Calculated properties

1. NiMn2N2 (I4/mmm): r²SCAN N(E_F) 0.23 per eV per atom
2. Zn(OH)F (Pnma), (100) surface: r²SCAN E_vac − E_VBM 6.34 eV
3. Co1 Ga8 Ho2 (P4/mmm): r²SCAN Ho 5d partial density of states at the Fermi level per eV per Ho atom 0.35, Co 3d partial density of states at the Fermi level per eV per Co atom 0.64, Ga 4s partial density of states at the Fermi level per eV per Ga atom 0.066, Ga 4p partial density of states at the Fermi level per eV per Ga atom 0.19
4. Rb3 Se3 Zr1 (C2/m): r2SCAN+rVV10 shifted to the HSE06 gap calculated absorption onset relative to the band gap 0.38 eV, direct absorption edge (α = 10 μm⁻¹) 3.23 eV, α_dir(589 nm) 3.8 per μm, ideal solar conversion efficiency of a 0.5 micron thick PV cell without phonon-assisted absorption 22.3 %